## Ta2WRe in Fm-3m, No. 225
r²SCAN results
mass per unit volume: 18.45 g/cm3
energy relative to the most stable decomposition products: 16 meV atom⁻¹
energy of cohesion: 8.17 eV/atom
N(EF): 0.42 per eV per atom

## PtTiTe3S in P3m1
rVV10 results
mass per unit volume: 7.023 g/cm3
nearest-neighbor distance averaged over all atoms: 2.669 angstrom
cell parameter a: 3.915 angstrom
lattice constant c: 11.72 angstrom
⟨dNN⟩ (Ti site, 6-fold coordination): 2.693 angstrom

## amorphous Si56La29Al15 oxide
r2SCAN+rVV10 results
remark: a learned potential made the glass
mass density ρm: 3.807 g/cm3
modulus of elasticity: 78.204 GPa
average number of nearest neighbors per cation: 4.940
average bond length: 2.019 angstrom
energy of formation ΔEf: -3.274 eV/atom

## TiP2O6F2 in P-3m1, No. 164
r2SCAN+rVV10 results
mass per unit volume: 2.95 g/cm3

## dimolybdenum nitride in P6_3/mmc, No. 194
r²SCAN results
remark: elastically unstable
mass per unit volume: 9.48 g/cm3
measured: Mo2N (fcc, Fm-3m): density 9.46 g/cm³

## non-crystalline HfO2-doped Ta2O5 (19.8 mol% HfO2)
r2SCAN+rVV10 results
remark: a learned potential made the glass
dens.: 7.62 g/cm3

## Ga4Ti5O16 in C2/m, No. 12
r²SCAN results
mass per unit volume: 4.77 g/cm3
energy relative to the most stable decomposition products: 12 meV atom⁻¹
energy of cohesion: 6.03 eV/atom

## delta-lithium aluminate
r²SCAN results
mass per unit volume: 3.53 g/cm3
energy relative to the most stable decomposition products: 35 meV atom⁻¹
energy of cohesion: 5.65 eV/atom
measured: density 3.51 g/cm³ (δ)

## RuZn3H in Imma, No. 74
r²SCAN results
mass per unit volume: 8.65 g/cm3
energy relative to the most stable decomposition products: 141 meV atom⁻¹
energy of cohesion: 2.61 eV/atom
N(EF): 0.45 per eV per atom

## Cs2Zn2AsP in P-6m2, No. 187, superlattice period 1 + 1
GGA-PBEsol results
mass per unit volume: 4.851 g/cm3
nearest-neighbor distance averaged over all atoms: 2.839 angstrom
cell parameter a: 4.154 angstrom
lattice constant c: 11.51 angstrom
As–neighbour distance averaged over the 3 closest atoms: 2.399 angstrom
P–neighbour distance averaged over the 3 closest atoms: 2.399 angstrom

## Cu3PdSbSe5 in P2_1/m, No. 11
r2SCAN+rVV10 results
mass per unit volume: 6.34 g/cm3
energy relative to the most stable decomposition products: 59 meV atom⁻¹
energy of cohesion: 3.53 eV/atom

## Fe2HfSe4 in R-3m, No. 166
r2SCAN+rVV10 results
mass per unit volume: 6.32 g/cm3
energy relative to the most stable decomposition products: 18 meV atom⁻¹
energy of cohesion: 4.77 eV/atom
N(EF): 0.08 per eV per atom

## TmTi31C32 in Cm
r²SCAN results
mass per unit volume: 5.05 g/cm3
energy relative to the most stable decomposition products: 98 meV atom⁻¹
N(EF): 0.16 per eV per atom

## Sr2Y2CP2 in P4mm
r²SCAN results
mass per unit volume: 3.55 g/cm3
energy relative to the most stable decomposition products: 37 meV atom⁻¹
energy of cohesion: 4.84 eV/atom
N(EF): 0.26 per eV per atom

## ordered Mg0.8Zn0.2Se in I4/m, No. 87
r²SCAN results
mass per unit volume: 4.590 g/cm3
nearest-neighbor distance averaged over all atoms: 2.695 angstrom
cell parameter a: 8.606 angstrom
lattice constant c: 5.446 angstrom
⟨dNN⟩ (Se site, 6-fold coordination): 2.722 angstrom

## Hg2AsI2 in P21/c, no spin
r2SCAN+rVV10 results
mass per unit volume: 7.80 g/cm3
energy of cohesion: 1.70 eV/atom

## iron(II,III) oxide in P4_1, No. 76
r2SCAN+U results
mass per unit volume: 5.11 g/cm3
energy relative to the most stable decomposition products: -33 meV atom⁻¹
measured: Fe3O4 (magnetite, Fd-3m): density 5.2 g/cm³ (synthetic)

## Ba2SiAs3 in Cmce
r2SCAN+rVV10 results
mass per unit volume: 4.94 g/cm3

## TiNb3 in Immm, No. 71
r²SCAN results
mass per unit volume: 7.63 g/cm3
energy of cohesion: 5.97 eV/atom
N(EF): 1.515 per eV per atom

## a-Ti58Ni36Y6
r²SCAN results
remark: a learned potential made the glass
mass density ρm: 5.842 g/cm3
energy of formation ΔEf: -0.180 eV/atom

## Li5Fe7O12 in C2, No. 5
r2SCAN+U results
mass per unit volume: 4.66 g/cm3
energy relative to the most stable decomposition products: 10 meV atom⁻¹

## BaCoF6 in C2/m, No. 12
r2SCAN+U results
mass per unit volume: 4.75 g/cm3

## CdBeTe2 in P-42c, No. 112
r2SCAN+rVV10 results
mass per unit volume: 5.60 g/cm3
energy relative to the most stable decomposition products: 39 meV atom⁻¹
energy of cohesion: 3.01 eV/atom

## Cd2Be3S2Te3 in R3m
r²SCAN results
mass per unit volume: 4.873 g/cm3
nearest-neighbor distance averaged over all atoms: 2.447 angstrom
cell parameter a: 4.034 angstrom
lattice constant c: 50.68 angstrom
⟨dNN⟩ (Be site, 4-fold coordination): 2.439 angstrom

## Pd7Cd in Fm-3m, No. 225
r²SCAN results
mass per unit volume: 11.59 g/cm3
nearest-neighbor distance averaged over all atoms: 2.790 angstrom
cell parameter a: 7.891 angstrom
⟨dNN⟩ (Cd site, 12-fold coordination): 2.790 angstrom

## PtIrBr7 in Cmmm, No. 65
r2SCAN+rVV10 results
mass per unit volume: 4.75 g/cm3
energy relative to the most stable decomposition products: 302 meV atom⁻¹
energy of cohesion: 2.72 eV/atom
N(EF): 0.80 per eV per atom

## ZrIrBi in F-43m, No. 216
r²SCAN results
mass per unit volume: 12.23 g/cm3
energy relative to the most stable decomposition products: -140 meV atom⁻¹
energy of cohesion: 5.82 eV/atom

## non-crystalline Se38Te33As29
r2SCAN+rVV10 results
remark: a learned potential made the glass
mass density ρm: 4.945 g/cm3
modulus of elasticity: 15.489 GPa
average CN: 2.343
average bond length: 2.547 angstrom
energy of formation ΔEf: 0.038 eV/atom

## MnFe2Co3 in P4/mmm, No. 123
r²SCAN results
mass per unit volume: 8.27 g/cm3
energy relative to the most stable decomposition products: 2 meV atom⁻¹
energy of cohesion: 4.67 eV/atom
N(EF): 0.14 per eV per atom

## arsenic triselenide in Pnma, No. 62
r2SCAN+rVV10 results
mass per unit volume: 5.170 g/cm3
nearest-neighbor distance averaged over all atoms: 2.426 angstrom
cell parameter a: 11.76 angstrom
lattice parameter b: 3.715 angstrom
lattice constant c: 11.37 angstrom
mean distance between the As site and its first-shell neighbors: 2.586 angstrom
measured: As2Se3 (amorphous): density 4.61 g/cm³ (298 K)

## Cs6Pb3SnTe in P6_3mc, No. 186
r2SCAN+rVV10 results
mass per unit volume: 4.93 g/cm3
energy relative to the most stable decomposition products: 91 meV atom⁻¹
energy of cohesion: 2.37 eV/atom

## MgPd2Ga in P6_3/mmc, No. 194
r²SCAN results
mass per unit volume: 7.70 g/cm3
energy relative to the most stable decomposition products: 70 meV atom⁻¹
energy of cohesion: 3.83 eV/atom
N(EF): 0.38 per eV per atom